| Crystal | Symmetry | Method | Result |
|---|---|---|---|
| Ti3Pt2NiGe3 | P3m1 | DFT (PBEsol) | cell volume (9 atoms) 147.8 Å³ |
| MoRuIrSi3 | Pmm2 | DFT (PBEsol) | cell volume 93.82 Å³; number of formula units Z 1 |
| bcc Li | - | r2SCAN meta-GGA | cell volume (2 atoms) 42.35 Å³ |
| CuZn2AlTe4 | I-42m | r2SCAN meta-GGA | cell volume 447.7 Å³; number of atoms in the cell 16 |
| Y3PdAl5 | P-62m | MACE-MPA-0 (machine-learned potential) | cell volume 187.9 Å³; number of atoms in the cell 9 |
| ScTaSnAs | Pmmn | r2SCAN meta-GGA | cell volume (8 atoms) 169.2 Å³ |
| YIn3O6 | R3 | r2SCAN meta-GGA | cell volume (hexagonal axes) 396.0 Å³; number of formula units Z 3 |
| Ag3Zr2O6 | P-31m | r2SCAN meta-GGA | cell volume 190.7 Å³; number of atoms in the cell 11; volume per atom 17.34 Å³ |
| HfSi3Ge3C7 | Cm | PET-OMAD-S (machine-learned potential) | cell volume (28 atoms) 328.6 Å³ |
| Sc2AlN3 | C2/c | MACE-MPA-0 (machine-learned potential) | cell volume 252.8 Å³; number of formula units Z 4 |
| MnAc2GeO6 | Fm-3m | r2SCAN+U | cell volume (40 atoms) 509.2 Å³ |
| RbKHgO2 | I4mm | DFT (PBEsol) | cell volume 227.3 Å³; number of atoms in the cell 10 |
| CdInPS | R3m | DFT (PBEsol) | cell volume (hexagonal axes) 300.4 Å³; number of formula units Z 3 |
| orthorhombic tridymite (SiO2) | C2221 | HSE06 hybrid DFT | cell volume 371.8 Å³; number of atoms in the cell 24; volume per atom 15.49 Å³ |
| SrPd3Au2 | P6/mmm | r2SCAN meta-GGA | cell volume 118.0 Å³; number of formula units Z 1; volume per atom 19.66 Å³ |
| Co3MoN4 | Pmn21 | PET-OMat-S (machine-learned potential) | cell volume (16 atoms) 162.8 Å³ |